First-principles data

Compound  Symmetry  Method  Remark  Result  observed
Mn3Cr3Nb2O16  P1  r²SCAN+U  -  energy above the ground-state hull 82 meV/atom; ρ_calc 4.74 g/cm³  -
BaB₂F₈  C2/m  DFT-r2SCAN  -  energy above the ground-state hull 0.0 meV/atom; cohesive energy 5.45 eV atom⁻¹; ρ_calc 3.73 g/cm³  -
NdOI  P4/nmm  r²SCAN+rVV10  4f levels left out  energy above the ground-state hull 0.0 meV/atom; ρ_calc 6.26 g/cm³; spin-orbit-corrected formation energy per atom -2.973 eV atom⁻¹  -
K₂Rb₂Sb₂O₅  Cm  DFT-r2SCAN  -  energy above the ground-state hull 14 meV/atom; cohesive energy 3.70 eV atom⁻¹; ρ_calc 3.84 g/cm³; spin-orbit-corrected formation energy per atom -1.646 eV atom⁻¹  -
Hg₂Rb₂Te₂S  C2/m  r²SCAN+rVV10  -  energy above the ground-state hull 26 meV/atom; cohesive energy 2.33 eV atom⁻¹; ρ_calc 5.88 g/cm³; spin-orbit-corrected formation energy per atom -0.727 eV atom⁻¹  -
InLiRbI₃  P2₁/m  r²SCAN+rVV10  -  energy above the ground-state hull 50 meV/atom; cohesive energy 2.73 eV atom⁻¹; ρ_calc 3.76 g/cm³; spin-orbit-corrected formation energy per atom -1.141 eV atom⁻¹  -
C8H14O10  P21/c  r²SCAN+rVV10  -  energy above the ground-state hull 86 meV/atom; cohesive energy 4.65 eV atom⁻¹; ρ_calc 1.69 g/cm³  -
PHS₂  Pna2₁  r²SCAN+rVV10  -  energy above the ground-state hull 27 meV/atom; cohesive energy 3.18 eV atom⁻¹; ρ_calc 2.04 g/cm³  -
HgRbFrF₄  I4mm  DFT-r2SCAN  -  energy above the ground-state hull 11 meV/atom; ρ_calc 6.33 g/cm³; spin-orbit-corrected formation energy per atom -2.358 eV atom⁻¹  -
Cs2Ni2Mo3O12  P213  r²SCAN+U  -  energy above the ground-state hull 0.0 meV/atom; ρ_calc 4.58 g/cm³  -
spinel CdY₂S₄  Fd-3m  r²SCAN+rVV10  -  energy above the ground-state hull 6 meV/atom; cohesive energy 5.14 eV atom⁻¹; ρ_calc 3.95 g/cm³  density = 3.94 g/cm³ (spinel, calculated from X-ray cell)
ThBa₃Te₇  Imm2  r²SCAN+rVV10  -  energy above the ground-state hull 27 meV/atom; cohesive energy 4.34 eV atom⁻¹; ρ_calc 6.05 g/cm³; spin-orbit-corrected formation energy per atom -1.555 eV atom⁻¹  -
VBrCl₂  P-1  r²SCAN+U+rVV10  -  energy above the ground-state hull 38 meV/atom; ρ_calc 3.29 g/cm³  -
CoLaB₃O₇  Cmme  r²SCAN+U  -  energy above the ground-state hull 0.0 meV/atom; ρ_calc 5.13 g/cm³  -
Ca4Mn3O10  Pbca  r²SCAN+U  -  energy above the ground-state hull 7 meV/atom; ρ_calc 4.37 g/cm³  -
Ru₂La₁₀Br₁₅  P-1  r²SCAN+rVV10  -  energy above the ground-state hull 12 meV/atom; cohesive energy 4.70 eV atom⁻¹; ρ_calc 4.97 g/cm³  -
Gd₂O₂ICl  P4mm  r²SCAN+rVV10  -  energy above the ground-state hull 25 meV/atom; cohesive energy 6.05 eV atom⁻¹; ρ_calc 6.79 g/cm³; spin-orbit-corrected formation energy per atom -3.200 eV atom⁻¹  -
CaGe3S4  Pm  r²SCAN+rVV10  -  energy above the ground-state hull 72 meV/atom; cohesive energy 4.12 eV atom⁻¹; ρ_calc 3.88 g/cm³  -
VPbNaO₅  C2/c  DFT-r2SCAN  -  energy above the ground-state hull 18 meV/atom; cohesive energy 4.75 eV atom⁻¹; ρ_calc 5.35 g/cm³; spin-orbit-corrected formation energy per atom -1.875 eV atom⁻¹  -
ScF₃  R-3c  DFT-r2SCAN  -  energy above the ground-state hull 0.0 meV/atom; cohesive energy 5.92 eV atom⁻¹; ρ_calc 2.66 g/cm³  density = 2.62 g/cm³; ScF3 (Pm-3m): cohesive energy = 5.86 eV per atom (heats of formation)
Sr₂Se₃  C2/c  r²SCAN+rVV10  -  energy above the ground-state hull 79 meV/atom; cohesive energy 4.23 eV atom⁻¹; ρ_calc 4.86 g/cm³  -
SnTiK₂Cl₈  P2/m  r²SCAN+rVV10  -  energy above the ground-state hull 104 meV/atom; cohesive energy 3.54 eV atom⁻¹; ρ_calc 2.53 g/cm³; spin-orbit-corrected formation energy per atom -1.812 eV atom⁻¹  -
InNaGeSe₄  I-4  r²SCAN+rVV10  -  energy above the ground-state hull 14 meV/atom; cohesive energy 3.36 eV atom⁻¹; ρ_calc 4.54 g/cm³  -
CoAgBaF₆  P1  r²SCAN+U  -  energy above the ground-state hull 20 meV/atom; ρ_calc 5.61 g/cm³  -
C₉H₁₀N₂O  P-1  r²SCAN+rVV10  -  energy above the ground-state hull 176 meV/atom; cohesive energy 4.92 eV atom⁻¹; ρ_calc 1.45 g/cm³  -
C₄H₇I₂NS₂  Cc  r²SCAN+rVV10  -  energy above the ground-state hull 154 meV/atom; cohesive energy 3.91 eV atom⁻¹; ρ_calc 2.73 g/cm³; spin-orbit-corrected formation energy per atom -0.095 eV atom⁻¹  -
KMn₂O₉HP₂  P2₁/m  r²SCAN+U  -  energy above the ground-state hull 0.0 meV/atom; ρ_calc 3.24 g/cm³  -
Ce₄N₂Se₃  Pnma  DFT-r2SCAN  -  energy above the ground-state hull 0.0 meV/atom; cohesive energy 5.75 eV atom⁻¹; ρ_calc 6.26 g/cm³  -
Cd2SnSiAs4  I-4  r²SCAN+rVV10  -  energy above the ground-state hull 2 meV/atom; cohesive energy 3.08 eV atom⁻¹; ρ_calc 5.41 g/cm³; spin-orbit-corrected formation energy per atom -0.182 eV atom⁻¹  -
Sn₂CaRb₂S₄  C2/m  r²SCAN+rVV10  -  energy above the ground-state hull 33 meV/atom; cohesive energy 3.84 eV atom⁻¹; ρ_calc 3.72 g/cm³; spin-orbit-corrected formation energy per atom -1.267 eV atom⁻¹  -
AlCs₂BSe₄  C2  r²SCAN+rVV10  -  energy above the ground-state hull 43 meV/atom; cohesive energy 3.86 eV atom⁻¹; ρ_calc 4.11 g/cm³  -
ZrAg₄S₄  I-42m  DFT-r2SCAN  -  energy above the ground-state hull 51 meV/atom; cohesive energy 3.85 eV atom⁻¹; ρ_calc 5.18 g/cm³  -